First-principles data

[DFT (r2SCAN)] LaCuSi (P63/mmc), neutral Cu vacancy, Cu-rich: formation energy before geometry optimization = 1.35 eV, total moment difference (final − initial) = 0.0 μ_B
[DFT (r2SCAN)] CaMg2N2 (P-3m1, trigonal), neutral Vac(Mg), Mg-rich: formation energy before geometry optimization = 5.56 eV, total moment difference (final − initial) = 1.8 μ_B
[DFT (r2SCAN)] M'-GdTaO4, neutral Vac(O), site 4g at 0.27 0.44 0.99, O-rich: formation energy before geometry optimization = 6.42 eV, total moment difference (final − initial) = 0.0 μ_B
[DFT (r2SCAN)] BaLaGaO4 (P212121, orthorhombic), neutral Vac(La), La-rich: formation energy before geometry optimization = 15.60 eV
[DFT (r2SCAN)] τ-MnAl, neutral Vac(Al), Al-rich: formation energy before geometry optimization = 2.77 eV, total moment difference (final − initial) = 0.0 μ_B
[DFT (r2SCAN)] inverse perovskite Sc3InN, neutral Vac(Sc), Sc-rich: formation energy before geometry optimization = 2.68 eV, total moment difference (final − initial) = 0.0 μ_B
[DFT (r2SCAN)] C15 ScNi2, neutral Vac(Ni), Ni-rich: formation energy before geometry optimization = 2.30 eV, total moment difference (final − initial) = 0.0 μ_B
[r2SCAN+rVV10] vulcanite CuTe (Pmmn, orthorhombic), neutral Vac(Te), Te-rich: formation energy before geometry optimization = 1.85 eV, total moment difference (final − initial) = 0.0 μ_B
[DFT (r2SCAN)] Sr(SCN)2 (C2/c, monoclinic), neutral Vac(N), N-rich: formation energy before geometry optimization = 3.94 eV, total moment difference (final − initial) = 1 μ_B
[DFT (r2SCAN)] Sr3CuIrO6 (C2/c, monoclinic), neutral Vac(O), site 8f at 0.06 0.34 0.04, O-rich: formation energy before geometry optimization = 4.09 eV, total moment difference (final − initial) = 2 μ_B
[DFT (r2SCAN)] Zn2Ti3O8 (C2/m, monoclinic), neutral Vac(O), site 4i at 0.39 0 0.27, O-rich: formation energy before geometry optimization = 6.06 eV
[r2SCAN+rVV10] chalcopyrite AgInTe2, neutral Vac(In), In-rich: formation energy before geometry optimization = 3.46 eV